| Formula | Symmetry | Method | Incompressibility K [GPa] |
|---|---|---|---|
| CaGa4S7 | #31 | r²SCAN | 23.0 |
| C11H11CuNO7 | P-1 | r2SCAN+rVV10 | 16.7 |
| BaSr8 | I4/mmm | r²SCAN | 11.6 |